Q: What does PBEsol give for LaTiSbO₆ in P6₃22?
A: The mean linear thermal expansion at 300 K in the full quasi-harmonic approximation by PBEsol is 4.8 10⁻⁶/K and the share of the positive part of the expansion at 300 K that modes with a negative Grüneisen parameter cancel, by PBEsol is 6 %.